Computed values

PBEsol+D3(BJ) predicts that Cu2ZnIn2Se3S2 (#8) (remark: doubtful: it includes the strain energy of another functional's geometry) has a ΔE_mix vs. Cm Cu2ZnIn2S5 and Cm Cu2ZnIn2Se5 of -0.359 meV/atom.